Simulation summary

| Crystal | Symmetry | Case | Method | Curie temperature from the magnetic force theorem [K] | experiment |
|---|---|---|---|---|---|
| MnCoSi | P-62m | transition: Curie | PBE force theorem, Monte Carlo | 620 | - |
| Fe3Pt | Pm-3n | transition: Curie | PBE force theorem, Monte Carlo | 1394 | Fe3Pt (phase not stated): Curie temperature 430 K |